{"compound": "B19 IrMo", "method": "r²SCAN", "cell volume V (4 atoms) [Å³]": 58.92}